Computed values

According to DFT (r2SCAN), Ba4AsBiO (I4mm, #107) has a theoretical minimum vertical band gap of 0.932 eV.
At the DFT (PBEsol) level, Ni4Au5Pd (Cmmm, #65) shows a volume of 14.1 Å³ per atom.